Simulation summary

Compound & Symmetry & Theory & Result \\
\hline
GaScSeTe$_2$ & R$\bar{3}$m & rVV10 & cell volume V (hexagonal axes) 833.3 Å³; number of formula units Z 6 \\
In2GaAlO6 & Cm & SevenNet-l3i5 (machine-learned potential) & cell volume V (20 atoms) 247.7 Å³ \\